Compound, Space group, Method, Result
CaCuPN, P4/nmm, OFR2, volume of the unit cell (Z = 2) 112.8 Å³
NaPbF3, "P6322, hexagonal", DFT (PBEsol), volume of the conventional unit cell 167.0 Å³; number of formula units Z 2